First-principles data

MACE-MPA-0 (machine-learned potential) predicts that CaRuO3 (space group I4/mcm, No. 140) has a volume of the unit cell of 237.0 Å³ and a number of atoms in the cell of 20.